First-principles data

Within DFT (PBEsol), the calcium cadmium antimonide CaCd₂Sb₂ (P-3m1, No. 164) (remark: without LO-TO splitting) is found to have a highest phonon wavenumber at q = 0 (without LO–TO splitting) of 165 cm⁻¹.

the calcium lutetium oxide CaLu₂O₄ (Cmcm, No. 63) was studied in r2SCAN meta-GGA, where its calculated density equals 8.08 g/cc, its energy above the lowest-energy combination of other phases equals 44 meV per atom and its atomization energy per atom equals 6.79 eV/atom. In the lab, CaLu2O4 (CaFe2O4 type, Pnma) shows a density of 8.09 g/cm³ (single crystal, X-ray diffraction).